First-principles data

According to DFT-r2SCAN, beryllium metaphosphate [C222₁] has a computed volume deformation potential of the minimum direct band gap of -3.93 eV and a bulk modulus of 72.1 GPa.
At the DFT-r2SCAN level, GaSnF₄ [C2/m] shows a computed volume deformation potential of the minimum direct band gap of 1.05 eV and a bulk modulus of 23.1 GPa.
At the r2SCAN+U level, Ba₂Co₉O₁₄ [R3̄] shows a computed volume deformation potential of the minimum direct band gap of -0.08 eV, a fractional change in magnetic moment per fractional change in volume of 1.81 and a bulk modulus of 157 GPa.
At the DFT-r2SCAN level, magnesium metavanadate [Amm2] shows a computed volume deformation potential of the minimum direct band gap of -0.60 eV and a bulk modulus of 63.4 GPa.
According to r2SCAN+rVV10, SrBi2Se4 [Cmcm] has a computed volume deformation potential of the minimum direct band gap of 0.47 eV and a bulk modulus of 53.9 GPa.